First-principles data

the Pnma Ni2Si(101)/Pnma SrHfO3(001) interface was studied in r2SCAN+rVV10 (remark: this method failed a lab check: work of separation), where its work of interfacial separation equals 1.54 J m-2.